First-principles data

[r2SCAN] ReGa₃ (P4₂/mnm, #136): total spin moment = 0.00 μB per formula unit
[r2SCAN] Ag₈Hg₃RhGe₄Te₈S₈ (P1, #1): net moment per formula unit = 0.00 μB
[r²SCAN+rVV10] InGeSb (P3₁, #144): magnetic moment per formula unit = 0.00 μB
[PBEsol] YCoPb₅ (P4/mmm, #123) (remark: another spin order may be lower): total spin moment = 0.91 μB per formula unit